First-principles data

[r²SCAN] BeAs₂ [C2/c]: minimum Be–As interatomic distance = 2.21 Å
[r²SCAN] Pd₂As [Cmc2₁]: minimum Pd–As interatomic distance = 2.48 Å
[r²SCAN] Mg2Rh3In5 [C2/c]: minimum Rh–In interatomic distance = 2.60 Å, minimum Mg–Rh interatomic distance = 2.62 Å
[r2SCAN+rVV10] Rb₃Sr₂NpSe₆ [C2/m]: minimum Np–Se interatomic distance = 2.79 Å, minimum Sr–Se interatomic distance = 3.10 Å, minimum Rb–Se interatomic distance = 3.37 Å
[r²SCAN] Ta2W5Mo [Pbam]: minimum Ta–Mo interatomic distance = 2.75 Å, nearest-neighbour W–W distance = 2.76 Å
[r²SCAN] HfTi₂Co₄As₄ [Pm]: minimum Co–As interatomic distance = 2.30 Å, minimum Ti–As interatomic distance = 2.54 Å, minimum Ti–Co interatomic distance = 2.65 Å, minimum Hf–Co interatomic distance = 2.70 Å
[r²SCAN] CaZrB₄ [P6/mmm]: nearest-neighbour B–B distance = 1.85 Å, minimum Zr–B interatomic distance = 2.54 Å, minimum Ca–B interatomic distance = 2.77 Å
[r2SCAN+rVV10] C₄H₄N₆O₇ [P1̄]: minimum C–H interatomic distance = 1.09 Å, nearest-neighbour N–N distance = 1.12 Å, minimum C–O interatomic distance = 1.21 Å, minimum O–N interatomic distance = 1.21 Å, nearest-neighbour C–C distance = 1.50 Å
[r²SCAN] La₅IrGe₂ [Pbam]: minimum La–Ir interatomic distance = 2.86 Å, minimum La–Ge interatomic distance = 3.18 Å
[r²SCAN] Ba₂AgSn [P2₁/m]: minimum Ag–Sn interatomic distance = 2.95 Å, minimum Ba–Ag interatomic distance = 3.40 Å
[r2SCAN+rVV10] C₁₆H₁₀AgClN₂O₄ [Pc]: minimum C–H interatomic distance = 1.08 Å, minimum C–N interatomic distance = 1.33 Å, nearest-neighbour C–C distance = 1.38 Å, minimum O–Cl interatomic distance = 1.44 Å, minimum Ag–N interatomic distance = 2.21 Å
[r²SCAN] ScNi4Sn6 [I-42m]: minimum Ni–Sn interatomic distance = 2.51 Å, minimum Sc–Sn interatomic distance = 3.06 Å
[r²SCAN] Au₂GaAl [R3m]: minimum Au–Al interatomic distance = 2.64 Å, minimum Au–Ga interatomic distance = 2.68 Å
[r²SCAN] Sc4Co3Ni [P4/mmm]: minimum Sc–Co interatomic distance = 2.72 Å, minimum Sc–Ni interatomic distance = 2.74 Å
[r2SCAN+rVV10] Th4GeAsS2 [P2/m]: minimum Th–S interatomic distance = 2.89 Å, minimum Th–Ge interatomic distance = 2.96 Å, minimum Th–As interatomic distance = 2.98 Å
[r2SCAN+rVV10] C₁₅H₁₈O₄ [P2₁]: minimum H–O interatomic distance = 0.98 Å, minimum C–H interatomic distance = 1.08 Å, minimum C–O interatomic distance = 1.21 Å, nearest-neighbour C–C distance = 1.39 Å
[r²SCAN] AgGaAl₂ [P4/mmm]: minimum Ag–Al interatomic distance = 2.83 Å, nearest-neighbour Ga–Ga distance = 2.88 Å
[r2SCAN+rVV10] zinc indium sulfide (ZnIn₂S₄) [R3m]: minimum Zn–S interatomic distance = 2.29 Å, minimum In–S interatomic distance = 2.44 Å
[r2SCAN+U+rVV10] KFe₃Cl₈ [C2/m]: minimum Fe–Cl interatomic distance = 2.21 Å, minimum K–Cl interatomic distance = 3.16 Å
[r²SCAN] Hf₂Zn₃Al [P6₃/mmc]: nearest-neighbour Zn–Zn distance = 2.50 Å, minimum Zn–Al interatomic distance = 2.61 Å, minimum Hf–Zn interatomic distance = 3.00 Å
[r²SCAN] U3Pt3Sb4 [I-43d]: minimum Pt–Sb interatomic distance = 2.75 Å, minimum U–Pt interatomic distance = 3.00 Å
[r²SCAN] Y3Pd12Ga [P4/mmm]: minimum Pd–Ga interatomic distance = 2.71 Å, nearest-neighbour Pd–Pd distance = 2.71 Å, minimum Y–Pd interatomic distance = 2.88 Å
[r2SCAN+rVV10] RbNaVTe₃ [Cmcm]: minimum V–Te interatomic distance = 2.49 Å, minimum Na–Te interatomic distance = 3.00 Å, minimum Rb–Te interatomic distance = 3.75 Å
[r2SCAN+U] Tl2MnOsO6 [Fm-3m]: minimum Os–O interatomic distance = 1.86 Å, minimum Mn–O interatomic distance = 2.19 Å, minimum Tl–O interatomic distance = 2.87 Å